Q: What does r²SCAN give for NiPd₃Cu₂ (P4/mmm)?
A: The cell volume V (Z = 1) is 78.84 Å³.

Q: What does HSE06 give for K3As (P6/mmm)?
A: The cell volume V is 200.9 Å³ and the number of atoms in the cell is 4.

Task: estimate the PET-OMAD-S (machine-learned potential) result for C40 TaSi2 (P6422).
Answer: cell volume V 128.8 Å³ and number of formula units Z 3

Q: What does r²SCAN give for ScMgAu₂Si₂ (P6̄m2)?
A: The cell volume V is 104.9 Å³ and the number of atoms in the cell is 6.

Task: estimate the PBE result for HfZrNb2N4 (P-6m2).
Answer: cell volume V (8 atoms) 91.07 Å³

Task: estimate the r²SCAN result for InAlAsSb (P4/mmm).
Answer: cell volume V 93.89 Å³ and number of formula units Z 1

Task: estimate the HSE06 result for CdC₄N₂H₄Cl₂ (C2/m).
Answer: cell volume V 370.5 Å³ and number of atoms in the cell 26

Task: estimate the r²SCAN result for Zn₂AlVN₄ (Pc).
Answer: cell volume V 179.0 Å³ and number of atoms in the cell 16

Task: estimate the r2SCAN+D3(BJ) result for P₂Te₂S (R3̄m).
Answer: cell volume V (hexagonal axes) 346.9 Å³ and number of formula units Z 3

Task: estimate the r²SCAN result for Mg₂CdO₃ (Immm).
Answer: cell volume V 128.6 Å³, number of formula units Z 2 and volume per atom 10.72 Å³

Q: What does r²SCAN give for β-lithium orthotantalate (C2/c)?
A: The cell volume V (Z = 8) is 595.2 Å³.

Q: What does vdW-DF-cx give for AgAu2TlTiS4 (P-42m)?
A: The cell volume V (9 atoms) is 219.9 Å³.

Task: estimate the PBE result for Cu3Au-type TiZn₃.
Answer: cell volume V 60.28 Å³ and number of atoms in the cell 4

Task: estimate the MACE-MPA-0 (machine-learned potential) result for PtNi₇Si₈ (Cm).
Answer: cell volume V 401.1 Å³ and number of atoms in the cell 32

Q: What does PBEsol give for rock-salt neodymium phosphide?
A: The cell volume V is 192.7 Å³ and the number of formula units Z is 4.

Q: What does LDA give for Ru₃Ni (P4/mmm)?
A: The cell volume V is 49.72 Å³ and the number of atoms in the cell is 4.

Q: What does r²SCAN give for RbTl₃V₂O₇ (P3m1)?
A: The cell volume V is 243.5 Å³ and the number of atoms in the cell is 13.

Task: estimate the r²SCAN result for LuAsSe (P4/nmm).
Answer: cell volume V 126.5 Å³ and number of atoms in the cell 6

Task: estimate the PBEsol result for Lu₃Y₃MoAs₂ (P6̄2m).
Answer: cell volume V 212.8 Å³, number of atoms in the cell 9 and volume per atom 23.65 Å³

Task: estimate the PBE result for Ru2NbSn (Fm-3m).
Answer: cell volume V 261.1 Å³ and number of formula units Z 4

Task: estimate the r2SCAN+rVV10 result for Fe₂SeS₂ (Pmmn).
Answer: cell volume V 218.3 Å³, number of atoms in the cell 10 and volume per atom 21.83 Å³

Task: estimate the HSE06 result for Rb₃DySc₂O₆ (P6₃/mcm).
Answer: cell volume V (24 atoms) 369.8 Å³ and volume per atom 15.41 Å³

Task: estimate the MACE-MPA-0 (machine-learned potential) result for VFe₃ (I4/mmm).
Answer: cell volume V (8 atoms) 92.61 Å³

Q: What does r²SCAN give for LiCrRu₂ (Fm3̄m)?
A: The cell volume V is 195.5 Å³, the number of formula units Z is 4 and the volume per atom is 12.22 Å³.

Task: estimate the r²SCAN result for CuIn2 (Cmce).
Answer: cell volume V 485.5 Å³ and number of atoms in the cell 24

Q: What does r²SCAN give for La₃Ta₂N₃O₄ (I4̄m2)?
A: The cell volume V (24 atoms) is 339.3 Å³.

Q: What does PBEsol give for In₂B₄AsPSb₄ (Cm)?
A: The cell volume V is 488.4 Å³, the number of atoms in the cell is 24 and the volume per atom is 20.35 Å³.

Q: What does MACE-MPA-0 (machine-learned potential) give for Ru₂CO (P6̄m2)?
A: The cell volume V is 80.95 Å³ and the number of atoms in the cell is 8.

Task: estimate the HSE06 result for VCu₄ (C2/m) (remark: not the ground state).
Answer: cell volume V (10 atoms) 127.8 Å³

Task: estimate the MS2 result for rock-salt CaSe (Fm-3m).
Answer: cell volume V (Z = 4) 210.3 Å³ and volume per atom 26.28 Å³

Q: What does optB88-vdW give for Rb(H₂SeO₃)(HSeO₃) (P2₁2₁2₁)?
A: The cell volume V is 654.7 Å³ and the number of formula units Z is 4.

Task: estimate the r²SCAN result for TiAg₂ (Cmcm) (remark: not the ground state).
Answer: cell volume V 202.0 Å³ and number of formula units Z 4